DFT results

mBEEF predicts that Ti2Te in P63/mmc has a cell volume V of 117.9 Å³ and a number of formula units Z of 2. r²SCAN predicts that Ni$_5$RhIn$_3$Sn$_3$ in Pmm2 has a unit-cell volume of 209.3 Å³, a number of formula units Z of 1 and a volume per atom of 17.44 Å³. LDA gives LiO in Cmce (remark: doubtful: it relaxed to a cell whose proportions differ from the given one's by over 8%) a unit cell volume (16 atoms) of 131.2 Å³. PBE predicts that P2TeO8 in Pnnm has a unit-cell volume (22 atoms) of 284.3 Å³. PBEsol predicts that ZnSnCl$_6$ in P3 has a cell volume of 577.1 Å³, a number of formula units Z of 3 and a volume per atom of 24.05 Å³. r²SCAN gives G-phase Zr$_6$Ni$_{16}$Ge$_7$ a cell volume V of 1547 Å³ and a number of atoms in the cell of 116. MACE-MPA-0 (machine-learned potential) gives Ti$_2$N$_2$O in Cmc2$_1$ a unit-cell volume (Z = 4) of 337.1 Å³. LDA gives hcp aluminum a volume of the conventional unit cell (2 atoms) of 31.57 Å³ and a volume per atom of 15.79 Å³. r²SCAN gives Ca5Ge3H in I4/mcm a cell volume (36 atoms) of 860.8 Å³. r²SCAN predicts that GdPaZr$_6$O$_{16}$ in P1 has a cell volume V (24 atoms) of 296.9 Å³ and a volume per atom of 12.37 Å³. r²SCAN gives Tb$_3$Cu$_4$Ge$_4$ in Immm a conventional cell volume of 385.7 Å³, a number of formula units Z of 2 and a volume per atom of 17.53 Å³. Stillinger-Weber (force field) gives Hg$_4$S$_3$Se in P$\bar{4}$m2 a cell volume V (8 atoms) of 206.7 Å³.